Computed values

compound & space group & system & method & result \\
\hline
BaLaGa$_{4}$ & Immm & - & r2SCAN meta-GGA & mean atoms-in-molecules (AIM) basin volume for Ba 27.6 Å³; mean atoms-in-molecules (AIM) basin volume for La 26.0 Å³; mean atoms-in-molecules (AIM) basin volume for Ga 25.9 Å³ \\
half-Heusler ScPdBi & F$\bar{4}$3m & conduction-band electrons & HSE06 + SOC & thermopower S with 1e+18 carriers/cm³ at 300 K -385 uV/K; thermopower S with 1e+19 carriers/cm³ at 300 K -414 uV/K; thermopower S with 1e+20 carriers/cm³ at 300 K -219 uV/K; thermopower S with 1e+21 carriers/cm³ at 300 K -60 uV/K \\
rock-salt CaS & - & $\mathrm{V_{Ca}}$, at the defect's most favorable μ limit & r²SCAN with HSE06 band edges & formation energy in the -2 charge state with the Fermi level at the valence band maximum 4.63 eV \\
ZnH$_{2}$Cl$_{2}$ & P4$_{2}$/mmc & - & r²SCAN+rVV10 shifted to the HSE06 gap & long-wavelength refractive index 1.66; electronic contribution to the dielectric constant 2.76; index of refraction n for 589 nm light 1.68; optical anisotropy Δn in the long-wavelength limit 0.017; optical birefringence at 589 nm 0.019; V$_{d}$ 46 \\
Li2BaAs2 & I4/mmm & - & r2SCAN meta-GGA & electron effective mass 0.43 m0 \\
AgCu$_{2}$Sn$_{4}$ & R$\bar{3}$m & - & GGA-PBEsol & volume per atom 20.9 Å3/atom \\
monoclinic Ag3K2CsC6 & C2/m & at the lattice parameters of RbK2Ag3C6 & EV93 & calculated bandgap energy 2.85 eV \\
K5Np2F12 & C2/m & - & r2SCAN meta-GGA & calculated E$_{g}$^SOC 0.05 eV \\
TaMo$_{2}$C & P6$_{3}$/mmc & - & optB88-vdW & electronic DOS in a window of about ±0.2 eV centered on the Fermi energy 0.754 states/eV per atom \\
Be$_{3}$ZnS$_{2}$Te$_{2}$ & P3m1 & - & AK13 & hole eff. mass (directional harmonic avg.) 0.403 m0 \\
Ba$_{2}$MgAu$_{4}$Ge$_{3}$ & P$\bar{4}$m2 & - & r2SCAN meta-GGA & electronic density of states N(E$_{F}$) with SO coupling 0.37 per eV per atom \\
Y$_{4}$SnTe$_{4}$ & C2/m & under biaxial strain of -0.75% in the (100) plane & MACE-MPA-0 (machine-learned potential) & volume per atom 32.9 Å3/atom \\